Cd5Ag5Mg2 [C2/m] | r2SCAN | cell volume V: 451.9 Å³ | number of atoms in the cell: 24 | volume per atom: 18.83 Å³
Sr2MnNiO5 [Ima2] | PBE+U | cell volume V (36 atoms): 500.0 Å³
ilmenite CdTiO3 [R-3] | PBEsol | cell volume V (hexagonal axes): 353.3 Å³ | number of formula units Z: 6
sulfohalite (Na6S2O8ClF) | r2SCAN | cell volume V: 1011 Å³ | number of atoms in the cell: 72
AgCuBa [Amm2] | SevenNet-0 (machine-learned potential) | cell volume V (6 atoms): 170.6 Å³
Mn2CaO4 [Pbcm] | r2SCAN+U+rVV10 | cell volume V (Z = 4): 302.4 Å³ | volume per atom: 10.80 Å³
NiHfSi3 [Cmmm] | r2SCAN+rVV10 | cell volume V: 292.0 Å³ | number of atoms in the cell: 20
CaSc4Au5 [P4/mmm] | r2SCAN | cell volume V: 201.3 Å³ | number of atoms in the cell: 10 | volume per atom: 20.13 Å³
Li2MnGe [F-43m] | r2SCAN | cell volume V: 236.8 Å³ | number of formula units Z: 4 | volume per atom: 14.80 Å³
Li2Ti3Sb2Te2 [P-3m1] | r2SCAN | cell volume V (9 atoms): 204.1 Å³ | volume per atom: 22.68 Å³
Zr3HfS8 [C222] | LDA | cell volume V: 529.2 Å³ | number of atoms in the cell: 24 | volume per atom: 22.05 Å³
Au3CuI4 [P-43m] | rSCAN | cell volume V (Z = 1): 256.0 Å³